DFT results

| crystal | space group | method | result |
|---|---|---|---|
| BaLaN | P4/nmm | optB88-vdW | conventional cell volume (6 atoms) 184.4 Å³; volume per atom 30.73 Å³ |
| Y2InSn | Amm2 | MS1 | conventional cell volume 221.9 Å³; number of formula units Z 2; volume per atom 27.74 Å³ |
| Ga2SiSe | I-42d | r²SCAN | conventional cell volume 370.2 Å³; number of atoms in the cell 16; volume per atom 23.14 Å³ |
| TiTa2C3 | Immm | r²SCAN | conventional cell volume 129.6 Å³; number of atoms in the cell 12; volume per atom 10.80 Å³ |
| CdAlBiTe | Pmn21 | r²SCAN+rVV10 | conventional cell volume 264.2 Å³; number of atoms in the cell 8 |
| ZB InP | - | GGA-PBE | conventional cell volume (Z = 4) 212.2 Å³ |
| Mg2Si | P63/mmc | r²SCAN | conventional cell volume 116.8 Å³; number of formula units Z 2; volume per atom 19.47 Å³ |
| CsRhPtAs2 | I-4m2 | r²SCAN | conventional cell volume 250.2 Å³; number of formula units Z 2; volume per atom 25.02 Å³ |
| P | P2/m | r²SCAN+D3(BJ) | conventional cell volume 79.61 Å³; number of atoms in the cell 4 |
| In3GaAsPSb2 | Amm2 | GAM | conventional cell volume 508.2 Å³; number of formula units Z 2 |
| SrZn2As2 | I4/mmm | HSE | conventional cell volume 220.2 Å³; number of atoms in the cell 10 |
| PtCu2Zn4 | I4/mmm | r²SCAN | conventional cell volume (Z = 2) 203.3 Å³ |